DFT results

quaternary Heusler TaFeCoAl
functional: r2SCAN
imaginary part of the dielectric constant due to interband transitions at 0.5 eV: 11
imaginary part of the dielectric constant due to interband transitions at 0.75 eV: 12
imaginary part of the dielectric constant due to interband transitions at 1 eV: 14
imaginary part of the dielectric constant due to interband transitions at 1.25 eV: 16
imaginary part of the dielectric constant due to interband transitions at 1.5 eV: 18
imaginary part of the dielectric constant due to interband transitions at 2 eV: 16

tetragonal PtSn₅ (space group I4/mcm)
functional: r2SCAN
imaginary part of the dielectric constant due to interband transitions at 0.5 eV: 115
imaginary part of the dielectric constant due to interband transitions at 0.75 eV: 76
imaginary part of the dielectric constant due to interband transitions at 1 eV: 63
imaginary part of the dielectric constant due to interband transitions at 1.25 eV: 60
imaginary part of the dielectric constant due to interband transitions at 1.5 eV: 44
imaginary part of the dielectric constant due to interband transitions at 2 eV: 32